Simulation summary

formula & space group & functional & E_hull [meV atom⁻¹] & atomization energy per atom [eV/atom] & electronic DOS g(EF) [per eV per atom] & band-structure Sommerfeld coefficient γ_band [mJ/(mol K²)] & volumetric mass density [g/cc] \\
\hline
tetragonal Y2ScP2 & P4/mbm, no. 127 & DFT (r2SCAN) & 71 & 5.23 & 0.77 & 9.10 & 4.46 \\